First-principles data

According to G0W0 from r²SCAN (with r²SCAN's spin-orbit coupling added), TlSbO3 in I213 has a calculated direct QP gap (G₀W₀+SOC) of 4.05 eV and a calculated minimum direct gap minus fundamental gap from G0W0 with spin-orbit coupling of 0.01 eV.
At the G0W0 from r²SCAN (with r²SCAN's spin-orbit coupling added) level, lanarkite-type dilead molybdate shows a calculated direct QP gap (G₀W₀+SOC) of 4.71 eV and a calculated minimum direct gap minus fundamental gap from G0W0 with spin-orbit coupling of 0.25 eV.
According to G0W0 from r²SCAN (with r²SCAN's spin-orbit coupling added), Ba₂LuBiO₆ in I4/m has a calculated direct QP gap (G₀W₀+SOC) of 3.76 eV and a calculated minimum direct gap minus fundamental gap from G0W0 with spin-orbit coupling of 0.16 eV.
At the G0W0 from r²SCAN (with r²SCAN's spin-orbit coupling added) level, RbBeP in P6₃/mmc shows a calculated direct QP gap (G₀W₀+SOC) of 2.15 eV and a calculated minimum direct gap minus fundamental gap from G0W0 with spin-orbit coupling of 0.00 eV.
At the G0W0 from r²SCAN (with r²SCAN's spin-orbit coupling added) level, Ba₃Zn₂As₂O₂ in R3̄m shows a calculated direct QP gap (G₀W₀+SOC) of 1.70 eV and a calculated minimum direct gap minus fundamental gap from G0W0 with spin-orbit coupling of 0.65 eV.
According to G0W0 from r²SCAN (without spin-orbit coupling, for such light atoms), Ti(SO3)(SO4) in P3 has a calculated direct QP gap (G₀W₀+SOC) of 4.58 eV and a calculated minimum direct gap minus fundamental gap from G0W0 with spin-orbit coupling of 0.03 eV.
At the G0W0 from r²SCAN (with r²SCAN's spin-orbit coupling added) level, CaPbTi2O6 in Pmc21 shows a calculated direct QP gap (G₀W₀+SOC) of 3.84 eV and a calculated minimum direct gap minus fundamental gap from G0W0 with spin-orbit coupling of 0.15 eV.
According to G0W0 from r²SCAN (with r²SCAN's spin-orbit coupling added), RbBiCl4 in P2/c has a calculated direct QP gap (G₀W₀+SOC) of 5.14 eV and a calculated minimum direct gap minus fundamental gap from G0W0 with spin-orbit coupling of 0.19 eV.